DFT results

With Boltzmann equation in r2SCAN+U, with V's mass set to 24.3, we obtain for Mg2VO3 (space group I4/mmm) (temperature: 300, mass of: V, mass: 24.3) (remark: without scattering by spins) a Tr(κ_ph)/3 at T = 300 K from the phonon Boltzmann equation at the r2SCAN+U level, with one atomic species assigned a different mass of 37.19 W m-1 K-1, a κ_L along the highest-κ_L direction with one element's mass modified (BTE, r²SCAN+U, 300 K) of 41.94 W m-1 K-1, a r2SCAN+U BTE phonon thermal conductivity κ_ph in the direction of poorest heat conduction at 300 K, with one element's atomic mass changed of 27.68 W m-1 K-1, a lattice thermal conductivity anisotropy ratio κ_max/κ_min at 300 K (BTE, r2SCAN+U, one element's mass changed) of 1.52, a directionally averaged lattice thermal conductivity of the isotopically pure crystal at 300 K from the Boltzmann transport equation using r²SCAN+U, with an altered atomic mass for one element of 39.72 W m-1 K-1 and an a-axis lattice thermal conductivity at 300 K (BTE, r2SCAN+U, atomic mass of one element modified) of 41.94 W m-1 K-1.
Calculations on Ra2CrNbO6 (space group P63/mmc) (temperature: 300, mass of: Ra, mass: 137.3) with Boltzmann equation in r2SCAN+U, with Ra's mass set to 137.3 (remark: without scattering by spins) yield a Tr(κ_ph)/3 at T = 300 K from the phonon Boltzmann equation at the r2SCAN+U level, with one atomic species assigned a different mass of 4.66 W m-1 K-1, a κ_L along the highest-κ_L direction with one element's mass modified (BTE, r²SCAN+U, 300 K) of 4.82 W m-1 K-1, a r2SCAN+U BTE phonon thermal conductivity κ_ph in the direction of poorest heat conduction at 300 K, with one element's atomic mass changed of 4.58 W m-1 K-1, a lattice thermal conductivity anisotropy ratio κ_max/κ_min at 300 K (BTE, r2SCAN+U, one element's mass changed) of 1.05, a directionally averaged lattice thermal conductivity of the isotopically pure crystal at 300 K from the Boltzmann transport equation using r²SCAN+U, with an altered atomic mass for one element of 4.68 W m-1 K-1 and an a-axis lattice thermal conductivity at 300 K (BTE, r2SCAN+U, atomic mass of one element modified) of 4.58 W m-1 K-1.